First-principles data

formula  symmetry  functional  result
Sc4SnSiC2  P-6m2  r²SCAN  density of states at the Fermi level with spin-orbit coupling 0.20 per eV per atom
Mg4Sn5  I4/mmm  r²SCAN  density of states at the Fermi level with spin-orbit coupling 0.45 per eV per atom
WFeP8  P-31c  r²SCAN  density of states at the Fermi level with spin-orbit coupling 0.16 per eV per atom; atomisation energy per atom including spin-orbit effects 4.18 eV/atom
Mn3InI8  R-3m  r²SCAN+U+rVV10  density of states at the Fermi level with spin-orbit coupling 0.23 per eV per atom
Mn4AuGeN2  P-6m2  r²SCAN  density of states at the Fermi level with spin-orbit coupling 0.32 per eV per atom
Y3NiSn5  P-62m  r²SCAN  density of states at the Fermi level with spin-orbit coupling 0.63 per eV per atom
SrBi2ScO6  R3  r²SCAN  density of states at the Fermi level with spin-orbit coupling 0.07 per eV per atom
Ti4AlSn  C2/m  r²SCAN  density of states at the Fermi level with spin-orbit coupling 0.56 per eV per atom
RbHgTe  Imm2  r²SCAN+rVV10  density of states at the Fermi level with spin-orbit coupling 0.016 per eV per atom
MnPt6In  Fm-3m  r²SCAN  density of states at the Fermi level with spin-orbit coupling 0.90 per eV per atom
FeZnSb6  C2/m  r²SCAN+rVV10  density of states at the Fermi level with spin-orbit coupling 0.48 per eV per atom
Ba3TaAs4  Pnma  r²SCAN+rVV10  density of states at the Fermi level with spin-orbit coupling 0.13 per eV per atom
LaRu2Sb2  I4/mmm  r²SCAN  density of states at the Fermi level with spin-orbit coupling 0.44 per eV per atom
Co6RhPt  P4/mmm  r²SCAN  density of states at the Fermi level with spin-orbit coupling 0.66 per eV per atom; atomisation energy per atom including spin-orbit effects 4.81 eV/atom
V8Ir  I4/mmm  r²SCAN  density of states at the Fermi level with spin-orbit coupling 1.09 per eV per atom; atomisation energy per atom including spin-orbit effects 5.08 eV/atom
Ba6RhAu2O  P2_1/c  r²SCAN  density of states at the Fermi level with spin-orbit coupling 0.65 per eV per atom
LaNiSb  P6_3/mmc  r²SCAN  density of states at the Fermi level with spin-orbit coupling 0.34 per eV per atom
La8Bi5Sb  I-4  r²SCAN+rVV10  density of states at the Fermi level with spin-orbit coupling 0.80 per eV per atom
AgRhIO6  P-31c  r²SCAN  density of states at the Fermi level with spin-orbit coupling 0.33 per eV per atom
NbNi2Ir  P4/mmm  r²SCAN  density of states at the Fermi level with spin-orbit coupling 0.34 per eV per atom; atomisation energy per atom including spin-orbit effects 5.86 eV/atom
PaCu4Si3  P4/mmm  r²SCAN  density of states at the Fermi level with spin-orbit coupling 0.48 per eV per atom
RhAuZn2  P4/mmm  r²SCAN  density of states at the Fermi level with spin-orbit coupling 0.18 per eV per atom
Pt4Ag7  Cm  r²SCAN  density of states at the Fermi level with spin-orbit coupling 0.43 per eV per atom
La5Pt2Sn  I4/mcm  r²SCAN  density of states at the Fermi level with spin-orbit coupling 0.81 per eV per atom
Yb2FeAl3  R-3m  r²SCAN  density of states at the Fermi level with spin-orbit coupling 1.52 per eV per atom
La3ZrSb5  P6_3/mcm  r²SCAN+rVV10  density of states at the Fermi level with spin-orbit coupling 0.33 per eV per atom
Ca8PtZn2  C2/m  r²SCAN  density of states at the Fermi level with spin-orbit coupling 1.04 per eV per atom; atomisation energy per atom including spin-orbit effects 2.52 eV/atom
Y3Ir2Ge4  C2/m  r²SCAN  density of states at the Fermi level with spin-orbit coupling 0.26 per eV per atom
Nb2RhPt  I4/mmm  r²SCAN  density of states at the Fermi level with spin-orbit coupling 0.72 per eV per atom; atomisation energy per atom including spin-orbit effects 6.38 eV/atom
Na3Pb2TcO6  C2/m  r²SCAN  density of states at the Fermi level with spin-orbit coupling 0.14 per eV per atom
Yb2RuB6  Pbam  r²SCAN  density of states at the Fermi level with spin-orbit coupling 0.83 per eV per atom
SrNi4Sb12  Im-3  r²SCAN  density of states at the Fermi level with spin-orbit coupling 0.67 per eV per atom